Calculated properties

According to DFT (r2SCAN), CeNiGa (space group #62) has a bulk modulus of 68 GPa.